Computed values

r²SCAN + spin-orbit coupling run on CaFe2Ga in Pmma finished: spin magnetisation = 0.75 T
r2SCAN run on CdZnSi₂As₄ in I-4, neutral Si vacancy (V_Si), Wyckoff 2d, x = 0, y = 0.5, z = 0.75, silicon-rich growth conditions (remark: ends as another defect, in which one As atom has moved into the empty site) finished: change of net moment = 0.0 μB
r2SCAN run on lanthanum hafnium oxide La₂HfO₅ in C2/c finished: electronic permittivity = 4.31, ionic permittivity = 19.5, refractive index = 2.08, birefringence = 0.031, reflectance below the gap = 0.122, electronic polarisability = 15.3 Å³ per formula unit
r²SCAN+rVV10 run on gold bismuth antimonide AuBiSb in P2₁3, antimony-121 Mössbauer spectra finished: isomer shift against InSb (Sb) = -1.78 mm/s, quadrupole coupling (Sb) = 1.69 mm/s, field gradient Vzz (Sb) = -3.86 ×10²¹ V/m², field gradient's asymmetry (Sb) = 0.00
r²SCAN+U run on bismuth vanadium oxide BiV₅O₁₀ in P1 finished: magnetic moment = 0.44 μB per atom
r2SCAN run on intermetallic Pd₃Pt₁₂Cu in P4/mmm finished: electrons per atom (filled shells, Pd 4d) = 9.2, band centre from the Fermi level (filled shells, Pd 4d) = -2.84 eV, electrons per atom (filled shells, Pt 5d) = 8.9, band centre from the Fermi level (filled shells, Pt 5d) = -3.33 eV, electrons per atom (filled shells, Cu 3d) = 9.7, band centre from the Fermi level (filled shells, Cu 3d) = -2.17 eV
r²SCAN+rVV10 run on Rb₂OsO₂Cl₄ in I4/mmm finished: energy above hull = 4 meV/atom, cohesive energy = 3.90 eV/atom, density = 4.02 g/cm³, formation energy with spin-orbit coupling = -1.548 eV/atom
r²SCAN with HSE06 band edges run on MgGe₂O₅ in P-1, N-for-O substitution (N_O), Wyck. 2i, x/a = 0.41, y/b = 0.2, z/c = 0.0 finished: emission width at 300 K (hole capture at charge -1) = 0.71 eV
WC run on intermetallic LaSnBi₂ in P4/mmm finished: density of states within about 0.4 eV of the Fermi level = 0.633 states/eV per atom
r2SCAN run on intermetallic Y₂AgHg in Fm-3m, (211) face finished: surface energy = 1.15 J/m²
r2SCAN run on SrCu2As2 in P4/nmm finished: plasma frequency = 4.61 eV, rms Fermi velocity = 6.73 ×10⁵ m/s, resistivity times mean free path = 16.8 ×10⁻¹⁶ Ω m², lowest plasma frequency = 2.36 eV, highest plasma frequency = 5.39 eV, resistivity times mean free path along best axis = 12.6 ×10⁻¹⁶ Ω m²
HSE06 run on Gd(NO3)(OH)2 in P21, (001) surface, ending in O (out of NO2) over NO (out of NO2) and O, from the bulk band edges finished: surface ionization energy = 9.90 eV